[PBE] rocksalt stannous sulfide: volume of the unit cell = 200.2 Å³, number of atoms in the cell = 8, volume per atom = 25.03 Å³
[r2SCAN] Mn3ScSi in Cmcm: cell volume (20 atoms) = 302.6 Å³, volume per atom = 15.13 Å³
[PET-OMat-S (machine-learned potential)] Ga3PAsSb in P3m1: volume of the conventional unit cell = 148.9 Å³, number of atoms in the cell = 6, volume per atom = 24.82 Å³
[PBE] GaRbS2 in C2/c: unit cell volume (16 atoms) = 490.6 Å³
[r2SCAN+rVV10] Bi3Cu in Pmna: volume of the unit cell (48 atoms) = 1429 Å³
[PBEsol] wurtzite SiGe: conventional cell volume = 85.67 Å³, number of formula units Z = 2, volume per atom = 21.42 Å³
[AM05] CoRu5NbTa in Pmm2: conventional cell volume (Z = 1) = 110.3 Å³
[r2SCAN] hafnium(IV) oxide in P42/nmc: unit cell volume (6 atoms) = 66.56 Å³
[r2SCAN] KNa2BO3 in Pmmn: cell volume V (14 atoms) = 185.4 Å³, volume per atom = 13.24 Å³
[SCAN+rVV10] Pd5Si in R32: cell volume V (hexagonal axes) = 254.5 Å³, number of atoms in the cell = 18, volume per atom = 14.14 Å³
[optPBE-vdW] Zn3HgBeS3Te2 in Cm: cell volume = 475.5 Å³, number of formula units Z = 2, volume per atom = 23.78 Å³
[PBEsol] CoFe3Li4S8 in R-3m: unit-cell volume (hexagonal axes, 48 atoms) = 669.7 Å³
[PBEsol] KCsSiF6 in F-43m: unit cell volume = 626.6 Å³, number of atoms in the cell = 36, volume per atom = 17.41 Å³
[PBEsol] NbIrGa5 in P4/mmm: unit cell volume = 113.9 Å³, number of formula units Z = 1
[r2SCAN] Ga2Cu5In in I4/mmm: volume of the conventional unit cell = 216.8 Å³, number of formula units Z = 2
[PBE] RuPb2O4 in I4/mmm: unit-cell volume = 200.2 Å³, number of formula units Z = 2
[r2SCAN] Cu4BaAs2 in Cmmm: conventional cell volume (Z = 2) = 258.6 Å³
[r2SCAN+SOC] SnPt2Sc in I4/mmm: cell volume V = 141.4 Å³, number of formula units Z = 2, volume per atom = 17.67 Å³
[r2SCAN] Ta3FeN6 in Pnma: unit cell volume (Z = 4) = 467.6 Å³, volume per atom = 11.69 Å³
[MACE-MPA-0 (machine-learned potential)] GaCs4I5 in I4: volume of the unit cell = 1123 Å³, number of formula units Z = 2
[r2SCAN] Ag5Na7Sb4O16 in P2: unit cell volume (32 atoms) = 418.3 Å³, volume per atom = 13.07 Å³
[rVV10] C24H15PF6O8S8 in P-1: unit-cell volume = 693.5 Å³, number of formula units Z = 1
[PBEsol] tin(IV) oxide in Fddd: unit cell volume (Z = 16) = 1099 Å³, volume per atom = 22.89 Å³
[PBEsol] AlGa4AsP4 in Imm2: cell volume V = 413.0 Å³, number of formula units Z = 2, volume per atom = 20.65 Å³